Simulation summary

According to r2SCAN+U, LaCrIrO6 in P-31c (at 600 K) has a third- to second-order force ratio F_3/F_2 in percent at classical thermal displacements of 23, a % of heat-carrying phonon scattering from 4ph processes of 11 and a percent of lattice heat conduction due to interband phonon tunneling of 16.
According to DFT-r2SCAN, ZnSnTeO₆ in P321 (temp. 600 K) has a third- to second-order force ratio F_3/F_2 in percent at classical thermal displacements of 18, a % of heat-carrying phonon scattering from 4ph processes of 13 and a percent of lattice heat conduction due to interband phonon tunneling of 21.
According to DFT-r2SCAN, Mg₂Si (magnesium silicide) in Fm-3m (temp. 600 K) has a third- to second-order force ratio F_3/F_2 in percent at classical thermal displacements of 28, a % of heat-carrying phonon scattering from 4ph processes of 17 and a percent of lattice heat conduction due to interband phonon tunneling of 3.
At the DFT-r2SCAN level, Sr₃TiGe₂O₉ in P-3m1 (temp. 300 K) shows a third- to second-order force ratio F_3/F_2 in percent at classical thermal displacements of 14, a % of heat-carrying phonon scattering from 4ph processes of 10 and a percent of lattice heat conduction due to interband phonon tunneling of 12.
According to DFT-r2SCAN, AgRhSnS₄ in Imma (temp. 300 K) has a third- to second-order force ratio F_3/F_2 in percent at classical thermal displacements of 16, a % of heat-carrying phonon scattering from 4ph processes of 8 and a percent of lattice heat conduction due to interband phonon tunneling of 3.
At the DFT-r2SCAN level, Ba3Al(BO3)3 in R-3 (at 300 K) shows a third- to second-order force ratio F_3/F_2 in percent at classical thermal displacements of 13, a % of heat-carrying phonon scattering from 4ph processes of 5 and a percent of lattice heat conduction due to interband phonon tunneling of 10.
At the DFT-r2SCAN level, chalcopyrite silver gallium sulfide (temp. 300 K) shows a third- to second-order force ratio F_3/F_2 in percent at classical thermal displacements of 22, a % of heat-carrying phonon scattering from 4ph processes of 33 and a percent of lattice heat conduction due to interband phonon tunneling of 12.
According to DFT-r2SCAN, SrAu₂P₄ in Fddd (temp. 300 K) has a third- to second-order force ratio F_3/F_2 in percent at classical thermal displacements of 18, a % of heat-carrying phonon scattering from 4ph processes of 11 and a percent of lattice heat conduction due to interband phonon tunneling of 9.
At the DFT-r2SCAN level, Co₂MnAl in Fm-3m (temp. 600 K) shows a third- to second-order force ratio F_3/F_2 in percent at classical thermal displacements of 17, a % of heat-carrying phonon scattering from 4ph processes of 11 and a percent of lattice heat conduction due to interband phonon tunneling of 2.
According to DFT-r2SCAN, Rb10SrSn12 in I-43m (at 300 K) has a third- to second-order force ratio F_3/F_2 in percent at classical thermal displacements of 24, a % of heat-carrying phonon scattering from 4ph processes of 7 and a percent of lattice heat conduction due to interband phonon tunneling of 27.
At the DFT-r2SCAN level, BaCa(HPO₄)₂ in P2₁/c (temp. 300 K) shows a third- to second-order force ratio F_3/F_2 in percent at classical thermal displacements of 14, a % of heat-carrying phonon scattering from 4ph processes of 19 and a percent of lattice heat conduction due to interband phonon tunneling of 35.
According to DFT-r2SCAN, KNa2BO3 in Pmmn (at 300 K) has a third- to second-order force ratio F_3/F_2 in percent at classical thermal displacements of 16.
At the DFT-r2SCAN level, Cu2ZnGeTe2S2 in C2 (at 300 K) shows a third- to second-order force ratio F_3/F_2 in percent at classical thermal displacements of 22, a % of heat-carrying phonon scattering from 4ph processes of 12 and a percent of lattice heat conduction due to interband phonon tunneling of 1.
At the DFT-r2SCAN level, CuAl₅Se₈ in C2 (temp. 300 K) shows a third- to second-order force ratio F_3/F_2 in percent at classical thermal displacements of 18, a % of heat-carrying phonon scattering from 4ph processes of 10 and a percent of lattice heat conduction due to interband phonon tunneling of 2.
According to r2SCAN+U, MnV₂TeO₇ in P-1 (temp. 300 K) has a third- to second-order force ratio F_3/F_2 in percent at classical thermal displacements of 15, a % of heat-carrying phonon scattering from 4ph processes of 5 and a percent of lattice heat conduction due to interband phonon tunneling of 7.
At the r2SCAN+U level, BaCo2(PO4)2 in R-3 (at 300 K) shows a third- to second-order force ratio F_3/F_2 in percent at classical thermal displacements of 14, a % of heat-carrying phonon scattering from 4ph processes of 9 and a percent of lattice heat conduction due to interband phonon tunneling of 7.
According to r2SCAN+rVV10, Cs₄BiSbCl₁₂ in I4₁/amd (temp. 300 K) has a third- to second-order force ratio F_3/F_2 in percent at classical thermal displacements of 24, a % of heat-carrying phonon scattering from 4ph processes of 12 and a percent of lattice heat conduction due to interband phonon tunneling of 37.
At the r2SCAN+rVV10 level, HfTe₃ (hafnium tritelluride) in P2₁/m (temp. 300 K) shows a third- to second-order force ratio F_3/F_2 in percent at classical thermal displacements of 19, a % of heat-carrying phonon scattering from 4ph processes of 5 and a percent of lattice heat conduction due to interband phonon tunneling of 2.
At the r2SCAN+rVV10 level, ordered Ba₀.₇₅Ca₀.₂₅S in Cmmm (temp. 300 K) shows a third- to second-order force ratio F_3/F_2 in percent at classical thermal displacements of 19, a % of heat-carrying phonon scattering from 4ph processes of 8 and a percent of lattice heat conduction due to interband phonon tunneling of 3.
At the DFT-r2SCAN level, ScAlCO in P63mc (at 600 K) shows a third- to second-order force ratio F_3/F_2 in percent at classical thermal displacements of 19, a % of heat-carrying phonon scattering from 4ph processes of 7 and a percent of lattice heat conduction due to interband phonon tunneling of 3.
At the DFT-r2SCAN level, Mg₂BN₂Cl in Pbca (temp. 600 K) shows a third- to second-order force ratio F_3/F_2 in percent at classical thermal displacements of 21, a % of heat-carrying phonon scattering from 4ph processes of 28 and a percent of lattice heat conduction due to interband phonon tunneling of 45.
According to r2SCAN+rVV10, Cd2Sn2AsP3 in C2 (at 300 K) has a third- to second-order force ratio F_3/F_2 in percent at classical thermal displacements of 18, a % of heat-carrying phonon scattering from 4ph processes of 18 and a percent of lattice heat conduction due to interband phonon tunneling of 0.00.
At the DFT-r2SCAN level, SrLa2S2F4 in I4/mmm (at 300 K) shows a third- to second-order force ratio F_3/F_2 in percent at classical thermal displacements of 16, a % of heat-carrying phonon scattering from 4ph processes of 7 and a percent of lattice heat conduction due to interband phonon tunneling of 9.
At the r2SCAN+rVV10 level, MnInGaS₄ in R3m (temp. 300 K) shows a third- to second-order force ratio F_3/F_2 in percent at classical thermal displacements of 21, a % of heat-carrying phonon scattering from 4ph processes of 12 and a percent of lattice heat conduction due to interband phonon tunneling of 2.